Ti8N7 [C2/m], dilute Cu solute by r2SCAN meta-GGA => solution energy of Cu relative to its pure element 2.72 eV, enthalpy of solution of Cu at saturation 2.72 eV, ΔV per Cu atom -0.1 Å³, enthalpy of solution at saturation relative to that from the pure element 0.00 eV